Computed values

DFT (r2SCAN) run on NiCo₃Nb₂ [P6₃/mmc] finished: calculated band gap = 0.00 eV
hybrid DFT (HSE06) run on NaK₃Te₂O₆ [P3̄] finished: calculated band gap = 4.80 eV
r2SCAN+rVV10 run on HfThO₄ [I4₁/a] finished: density = 9.88 g/cm³, energy above competing phases = 79 meV/atom, cohesive energy = 8.06 eV/atom
DFT (r2SCAN) run on UAu2Si2 [I4/mmm] finished: shear modulus = 49.8 GPa, Young's modulus = 132 GPa
r2SCAN+U run on Co2(PO4)(P2O7) [Amm2] (remark: the magnetic order is undecided) finished: largest atomic moment = 3.03 μB, magnetisation = 0.00 T, size of the spin polarisation at Fermi level = 0.0 %, lead of parallel spins over the best other order = -1.9 meV per magnetic atom
r2SCAN+rVV10 run on TaAlPb₂O₆ [Fm3̄m] finished: calculated smallest direct gap = 3.165 eV
DFT (r2SCAN) run on Al₂CuNi₃ [P3̄m1] finished: shear modulus = 44.7 GPa, Young's modulus = 124 GPa
r2SCAN+rVV10 run on NbC₂O₄ [Amm2] finished: net moment = 0.00 μB per atom
PET-OMat-S+D3(BJ) (machine-learned potential) run on MoSeS [C2/m], two-dimensional structure, 2-layer slab finished: cleavage energy = 0.54 J/m²
HSE06@PBE run on t-HfO₂ (101), t_film = 11.7 Å finished: calculated band gap = 6.06 eV [observed: bulk HfO2 (monoclinic, P21/c): band gap = 6.0 eV (approximate)]
DFT (r2SCAN) run on VNbCrO₆ [P4₂nm] finished: net moment = 0.44 μB per atom
DFT-PBEsol run on D022 Al₃Ti finished: resistivity at 300 K = 9.9 μΩ cm [observed: Al3Ti (I4/mmm): resistivity = 20 μΩ cm (film, approximate value)]